First-principles data

DFT (r2SCAN) predicts that orthorhombic IrSr3 (Pnma, no. 62) has a unit cell volume (Z = 4) of 569.6 Å³.
vdW-DF2 gives orthorhombic SnMgO3 (Cmcm, no. 63) a unit-cell volume of 234.6 Å³ and a number of atoms in the cell of 20.
DFT (r2SCAN) predicts that cubic Mn3Si (Pm-3n, no. 223) (remark: doubtful) has a unit cell volume of 90.70 Å³ and a number of atoms in the cell of 8.
DFT (r2SCAN) predicts that PtCu3 (Pm-3m) has a cell volume V of 50.00 Å³, a number of atoms in the cell of 4 and a volume per atom of 12.50 Å³.
DFT (r2SCAN) gives cubic SnFeNbLi (F-43m, no. 216) a unit cell volume of 229.1 Å³ and a number of atoms in the cell of 16.
r2SCAN+rVV10 predicts that monoclinic C20H30F6FeP (C2/m, no. 12) has a cell volume V (116 atoms) of 998.8 Å³ and a volume per atom of 8.610 Å³.
SCAN predicts that zinc-blende GaP (F-43m) has a unit-cell volume of 162.8 Å³ and a number of formula units Z of 4.
PET-OMat-S (machine-learned potential) predicts that CoCuAl2 (P-6m2) has a unit cell volume (4 atoms) of 51.78 Å³ and a volume per atom of 12.95 Å³.
DFT (r2SCAN) gives RbBaLuF6 (P312) a conventional cell volume (Z = 1) of 185.2 Å³ and a volume per atom of 20.58 Å³.
DFT (PBEsol) predicts that Cu2PtNiAl4 (Imma) has a volume of the conventional unit cell (32 atoms) of 415.3 Å³.
SevenNet-0 (machine-learned potential) predicts that CoNiGeSi (P21/m) has a cell volume V (8 atoms) of 100.6 Å³.
DFT (PBE) predicts that orthorhombic NiPtCoAl (Pmmm, no. 47) has a unit cell volume of 50.81 Å³ and a number of atoms in the cell of 4.